DFT results

Formula	Symmetry	Method	Remark	Direct absorption onset at α = 1 μm⁻¹ [eV]	Calculated optical absorption onset relative to E_g [eV]	Direct absorption onset at α = 10 μm⁻¹ [eV]	Direct contribution to the absorption coefficient at 589 nm [per μm]	Photovoltaic efficiency limit of a 0.5 μm film from direct optical transitions [%]
KDy(CO3)2	C2/c	r²SCAN shifted to the HSE06 gap	4f levels left out	7.06	0.82	7.69	0.00	0.0
S2I2O11	#33	r²SCAN+rVV10 shifted to the HSE06 gap	-	4.39	0.03	4.50	0.00	0.0
ordered Sr0.5Ca0.5ZrO3	#65	r²SCAN shifted to the HSE06 gap	-	5.32	0.51	5.74	0.00	0.0
La3As2O7Br	P42/mnm	r²SCAN shifted to the HSE06 gap	-	4.68	0.42	4.96	0.00	0.0
Li3Cu3Ta2S8	I222	r²SCAN shifted to the HSE06 gap	-	3.38	0.22	3.65	0.00	2.0
Cs2Mn(CO3)2	#166	r²SCAN+U shifted to the HSE06 gap	-	5.83	0.25	6.59	0.00	0.0
CsSr2PuCl8	Pmmm	r²SCAN+rVV10 shifted to the HSE06 gap	-	5.55	2.05	6.00	0.00	0.0
Rb2NdSmS4	#10	r²SCAN+rVV10 shifted to the HSE06 gap	4f levels left out	3.58	0.46	3.70	0.00	0.9
Al2SeO6	#58	r²SCAN shifted to the HSE06 gap	-	5.36	0.54	5.78	0.00	0.0
Ba2YPuO6	#12	r²SCAN shifted to the HSE06 gap	-	3.98	0.87	5.03	0.00	0.4
C5H5AgClN5O4	P-1	r²SCAN+rVV10 shifted to the HSE06 gap	-	4.30	0.00	4.59	0.00	0.0
NaAlW2O8	C2/c	r²SCAN shifted to the HSE06 gap	-	6.29	0.19	6.44	0.00	0.0
Ba2InPuO6	#2	r²SCAN shifted to the HSE06 gap	-	3.26	0.55	4.01	0.00	3.4
Rb2BiHBr6	#8	r²SCAN+rVV10 shifted to the HSE06 gap	-	4.06	0.16	4.12	0.00	0.0
CaCrB3O7	Cmme	r²SCAN+U shifted to the HSE06 gap	-	5.02	0.45	6.36	0.00	0.0
LaBO3	#2	r²SCAN shifted to the HSE06 gap	-	6.97	0.14	7.17	0.00	0.0
ordered Cs0.6Na0.4I	#71	r²SCAN shifted to the HSE06 gap with spin–orbit coupling	-	4.55	0.09	5.29	0.00	0.0
Ba2CuMn2F14	#15	r²SCAN+U shifted to the HSE06 gap	-	3.94	0.11	4.14	0.00	0.1
Co(BC4N4)2·2H2O	#5	r²SCAN+rVV10 shifted to the HSE06 gap	-	6.04	1.49	6.83	0.00	0.0
ZnZrO3	R-3c	r²SCAN shifted to the HSE06 gap	-	5.42	0.06	6.04	0.00	0.0
MgCrO4	Cmcm	r²SCAN shifted to the HSE06 gap	-	3.88	0.10	4.12	0.00	0.1
CsAm(SO4)2	#147	r²SCAN shifted to the HSE06 gap	-	5.33	1.82	5.42	0.00	0.1
Ag3TaSe2S2	#35	r²SCAN+rVV10 shifted to the HSE06 gap	-	3.08	0.51	3.29	0.00	3.0
MgSO3	#14	r²SCAN shifted to the HSE06 gap	-	6.73	0.02	6.90	0.00	0.0